crystal & symmetry & case & method & remark & result \\
\hline
Hf2TiZn3 & P4/mmm & - & r²SCAN & - & 5d orbital population per Hf atom (occupied states) 3.6; mean energy of the filled hafnium 5d states measured from the Fermi level -1.95 eV; 3d orbital population per Ti atom (occupied states) 3.2; mean energy of the filled titanium 3d states measured from the Fermi level -1.41 eV; 3d orbital population per Zn atom (occupied states) 9.9; mean energy of the filled zinc 3d states measured from the Fermi level -7.39 eV \\
Rb2CrCl4 & Cmce & - & r2SCAN+U+rVV10 & - & n-type DOS effective mass 4.8 m_0; effective DOS N_c (T = 300 K) 2.6e+20 per cm³; energy of the next same-spin conduction band above the lowest conduction band 0.00 eV; exchange splitting between the conduction band minima of the two spin channels 1.78 eV; effective hole mass 1.5 m_0; m*_DOS,h 5.1 m_0 \\
barium molybdenum selenide (BaMoSe3) & P63/mmc & under an applied pressure of 4 GPa & HSE & - & computed band gap 0.00 eV \\
ordered Hf0.5Ti0.5Mn2 & Cmc21 & - & r²SCAN & - & μ_0M 0.53 T; abs((N_↑ − N_↓)/(N_↑ + N_↓)) at E_F 24 % \\
Ta2BP & P63/mmc & - & r²SCAN & - & tantalum 5d density of states at the Fermi energy per eV per tantalum atom 0.35; boron 2p density of states at the Fermi energy per eV per boron atom 0.052; phosphorus 3p density of states at the Fermi energy per eV per phosphorus atom 0.051 \\
hafnium titanium silicide (HfTi2Si3) & C2/c & - & PET-OMat-S (machine-learned potential) & - & G_VRH 87.52 GPa; Young's modulus (Voigt–Reuss–Hill average) 219.2 GPa; ΔE relative to the C2 configuration -0.648 meV/atom; Poisson's ratio (Voigt–Reuss–Hill average) 0.253; longitudinal wave velocity of the polycrystalline aggregate 6.481 km/s; polycrystalline shear wave velocity 3.729 km/s \\
Pt-Ni compound PtNi4 & I4/m & (001) plane strained biaxially by +1.6% & MACE-MPA-0 (machine-learned potential) & - & E_strained − E_unstrained 4.189 meV/atom; mean in-plane stress σ_∥ (positive = tensile) 3.348 GPa \\
cesium silver lanthanum bromide (CsAgLaBr6) & C2 & - & r2SCAN+rVV10 & - & closest Ag–Br contact distance 2.59 Å; closest La–Br contact distance 2.87 Å; closest Cs–Br contact distance 3.52 Å \\
C12H16S2 & Pc & - & r2SCAN+rVV10 & - & E_hull 213 meV/atom; cohesive energy 4.49 eV/atom; mass per unit volume 1.34 g/cm3 \\
Ti3CrC2As2 & P3m1 & - & r²SCAN & - & bulk modulus K 167 GPa \\
Rh2PdInB & P4/mmm & - & r²SCAN & - & elastic tensor component C11 357 GPa; elastic tensor component C12 133 GPa; elastic tensor component C13 113 GPa; elastic tensor component C33 345 GPa; elastic tensor component C44 51.0 GPa; elastic tensor component C66 87.5 GPa \\
C4H5ClN2O4 & P21/c & at 3 GPa & HSE06+D3 & doubtful & hole effective mass m_h* harmonically averaged over directions 5.532 m_0 \\
Y2ZrS5 & Pnma & - & r²SCAN & - & electron Fröhlich coupling constant 1.16; electron-polaron binding energy E_b 46 meV; electron-polaron mass m_pol 0.98 m_0; Fröhlich coupling constant α for holes 0.992; polaron binding energy for holes 39 meV; polaron effective mass m_p* (holes) 0.70 m_0 \\
Pm-3m Cu3Au(110) on P21/m HfS3(001) & - & - & r2SCAN+rVV10 with HSE06 band edges & this method failed a lab check: a barrier's change between two metals on one substrate & Schottky barrier to the conduction band 0.69 eV; Schottky barrier to the valence band 1.24 eV \\
cobalt silicide (CoSi) & Pnma & - & optB88-vdW & - & computed band gap 0.00 eV \\
Pb5TeO8 & P21/c & - & r²SCAN & - & EFG tensor eigenvalue V_zz for Te 7.06 ×10²¹ V/m²; EFG asymmetry parameter η at the Te site 0.58 \\